DFT results

We ran r²SCAN+rVV10 on Ba6As3Br2Cl (space group P-3m1, trigonal) and found that its VB1–VB2 splitting is 0.00 eV.
We ran rev-vdW-DF2 on RbLiSe (space group P4/nmm) and found that its lowest zone-centre optic mode frequency (negative when imaginary) is 66.81 cm⁻¹.
When VInSbF6 (space group P3, trigonal) is calculated with r²SCAN+U+rVV10 and HSE06, the max. polar LO freq. is 512 cm⁻¹.
When a Pb dopant on an Ag site in Ag2Ti3 (space group I4/mmm, tetragonal) (substituted fraction x = 1/18) is calculated with PET-OMAD-S (machine-learned potential), the substitutional energy is 0.23 eV.
When Heusler MnIr2Al (space group Fm-3m) is calculated with r2SCAN, the lowest zone-centre optic mode frequency (negative when imaginary) is 156.2 cm⁻¹.
When Pt8Ni2Ti (space group C2/m, monoclinic) is calculated with r2SCAN, the N_3d(E_F) of Ti in states/(eV·Ti atom) is 0.59, the N_3d(E_F) of Ni in states/(eV·Ni atom) is 1.36 and the N_5d(E_F) of Pt in states/(eV·Pt atom) is 0.71.
We ran r²SCAN+rVV10 on orthorhombic ScAlN2 (100) [wurtzite (11-20)] grown on rhombohedral CrCl3 (0001) and found that its interfacial work of separation is 0.59 J m⁻², its shortest nearest-neighbour distance across the interface is 2.70 Å and its interface dipole is -1.86 eV.
When InAgP2Se5S (space group P1, triclinic) is calculated with HSE06+D3, the mass per unit volume is 4.737 g/cm³, the mean nearest-neighbour distance is 2.263 Å, the length of lattice vector a is 6.414 Å, the b-axis lattice constant is 6.443 Å, the cell parameter along the c axis is 7.239 Å and the mean In-site bond distance (CN = 6) is 2.744 Å.
When RhNiCa2N2 (space group Pmmm, orthorhombic) is calculated with r2SCAN, the DOS at the Fermi level is 0.42 per eV per atom.
When Ti2AlAgO6 (space group C2/m, monoclinic) is calculated with r2SCAN, the mass per unit volume is 4.89 g/cm³, the energy relative to competing phases is 91 meV/atom and the cohesive energy per atom is 6.06 eV/atom.
When Ca4K2Si8O21 (space group P-1, triclinic) is calculated with r2SCAN, the mass per unit volume is 2.76 g/cm³, the energy relative to competing phases is -3 meV/atom and the cohesive energy per atom is 6.16 eV/atom.
We ran r2SCAN on MoLaN3 (space group C2/c, monoclinic) and found that its bulk modulus K is 90 GPa.
When scheelite-type TcNaO4 is calculated with r2SCAN, the mass per unit volume is 3.74 g/cm³, the energy relative to competing phases is -143 meV/atom and the cohesive energy per atom is 4.89 eV/atom.
When AuAgSr2O4 (space group C2/m, monoclinic) is calculated with r²SCAN with spin–orbit coupling, the intrinsic carrier concentration at 900 K is 1.2e+16 cm^-3.
When Mn3Al2B2 (space group Cmmm) is calculated with r2SCAN, the logarithmic volume derivative of the magnetic moment is 1.41 and the bulk modulus under hydrostatic loading is 113 GPa.
We ran r²SCAN+rVV10 on PaKAs2 (space group R-3m, rhombohedral) (T/K = 300) and found that its lattice thermal conductivity along the a axis is 8.3 W/mK, its κ_L,b is 8.3 W/mK and its κ_L,c is 1.9 W/mK.